formula	space group	system	functional	remark	result
FeCoNiIr	Pmmm	-	r2SCAN + SOC	-	spin contribution to the magnetization 1.51 T
Cu2BaAsP	I4mm	-	DFT (PBEsol)	without LO-TO splitting	highest optical phonon frequency at Γ 272 cm⁻¹
TlHoS2	R-3m	holes	r2SCAN + SOC	-	Seebeck coefficient (1e+18 cm⁻³ doping, 900 K) 526 μV/K; Seebeck coefficient (1e+19 cm⁻³ doping, 900 K) 330 μV/K; Seebeck coefficient (1e+20 cm⁻³ doping, 900 K) 153 μV/K
C30H20Cu4N2O16	P-1	-	r2SCAN+rVV10	-	energy above hull (E_hull) 224 meV/atom; cohesive energy per atom 5.27 eV per atom; ρ_calc 2.07 g/cm^3
Th3YO8	C2/m	-	r2SCAN meta-GGA	-	effective density of states in the valence band at 300 K 1.7e+20 cm⁻³; E(VB) − E(VB−1) in the spin channel of the valence-band maximum 0.12 eV; energy separation between the spin-up and spin-down valence-band maxima 0.17 eV
TlMoHCl6	P1	-	r2SCAN+U+rVV10	-	number of electrons in occupied 6s states per Tl atom 2.0; mean energy of the filled thallium 6s states measured from the valence band edge -3.13 eV; number of electrons in occupied 6p states per Tl atom 0.7; number of electrons in occupied 4d states per Mo atom 4.4; number of electrons in occupied 1s states per H atom 0.5; mean energy of the filled hydrogen 1s states measured from the valence band edge -6.41 eV
HfTaP3O12	R3c	-	r2SCAN meta-GGA	signs depend on the cell's orientation	EO coefficient r33 1.36 pm/V; EO coefficient r22 -0.64 pm/V; EO coefficient r13 -0.47 pm/V; EO coefficient r51 -0.10 pm/V
GaAu4Ba2Si3	P-4m2	-	r2SCAN meta-GGA	-	5d-projected local density of states at the Fermi level per eV per barium atom 0.49; 5d-projected local density of states at the Fermi level per eV per gold atom 0.13; 4s-projected local density of states at the Fermi level per eV per gallium atom 0.11; 4p-projected local density of states at the Fermi level per eV per gallium atom 0.49; 3p-projected local density of states at the Fermi level per eV per silicon atom 0.53
Li2SiO3	Cmc21	-	r2SCAN meta-GGA	signs depend on the cell's orientation	ionic Pockels coefficient r33 1.75 pm/V; ionic Pockels coefficient r42 -0.43 pm/V; ionic Pockels coefficient r23 -0.15 pm/V; ionic Pockels coefficient r51 -0.27 pm/V; ionic Pockels coefficient r13 -0.08 pm/V
GaCo5Mg2Si2	P4/mbm	-	r2SCAN meta-GGA	-	zz component of the Mg electric-field-gradient tensor in its principal axis system 0.95 ×10²¹ V/m²; (Vxx − Vyy)/Vzz at the Mg site 0.52; size of the Mg NMR quadrupolar coupling CQ 4.59 MHz; highest NQR transition frequency for Mg 1.31 MHz; zz component of the Ga electric-field-gradient tensor in its principal axis system 1.59 ×10²¹ V/m²; (Vxx − Vyy)/Vzz at the Ga site 0.00
CoIrNb	P63/mmc	+3.6% [11-20] uniaxial strain	PET-OMat-S (machine-learned potential)	-	lowest optical phonon frequency at Γ (imaginary shown as negative) 73.22 cm⁻¹
AgIrEuH6	F-43m	-	r2SCAN meta-GGA	may be too low, without LO-TO splitting	maximum phonon frequency 2018 cm⁻¹